Calculated properties

Task: estimate the r2SCAN result for HfTi4Te4 in I4/m.
Answer: cell volume V (Z = 2) 398.2 Å³

Q: What does PBE give for MoZrN2 in P-6m2, hexagonal?
A: The volume of the conventional unit cell (4 atoms) is 44.61 Å³.

Q: What does r2SCAN+rVV10 give for Nb2AsTe2 in R-3m?
A: The volume of the unit cell (hexagonal axes, Z = 6) is 697.8 Å³.

Q: What does LDA give for Au7Cu in Fm-3m?
A: The cell volume V is 514.6 Å³ and the number of atoms in the cell is 32.

Q: What does PBE give for SiGeO4 in P21/c?
A: The unit-cell volume is 106.4 Å³ and the number of atoms in the cell is 12.

Task: estimate the LDA result for GeAs in I4mm.
Answer: unit-cell volume (4 atoms) 80.39 Å³ and volume per atom 20.10 Å³

Task: estimate the r2SCAN result for Hg2Rb2TeSe in C2/m, monoclinic.
Answer: volume of the conventional unit cell 1046 Å³ and number of formula units Z 4

Task: estimate the r2SCAN+D3(BJ)-ATM result for YSbO4 in I41/amd.
Answer: unit cell volume 349.7 Å³ and number of atoms in the cell 24

Q: What does SCAN give for olivine-type ZnTm2S4?
A: The conventional cell volume (28 atoms) is 638.1 Å³.

Task: estimate the r2SCAN result for CuBa in P6_3/mmc, hexagonal.
Answer: unit cell volume 287.0 Å³, number of formula units Z 4 and volume per atom 35.87 Å³

Task: estimate the PET-MAD-S 1.6 (machine-learned potential) result for YScN2 in C2/m.
Answer: volume of the unit cell (16 atoms) 209.2 Å³ and volume per atom 13.07 Å³

Q: What does SCAN give for rock-salt LaN in Fm-3m?
A: The volume of the conventional unit cell is 147.9 Å³ and the number of formula units Z is 4.